DFT results

compound & space group & theory & result \\
\hline
Ca3CuIn3Sn2 & P-62m & DFT-r2SCAN & cell volume V 228.0 Å³; number of formula units Z 1; volume per atom 25.33 Å³ \\
NPV3 & Cmcm, no. 63 & DFT-r2SCAN & cell volume (20 atoms) 219.5 Å³ \\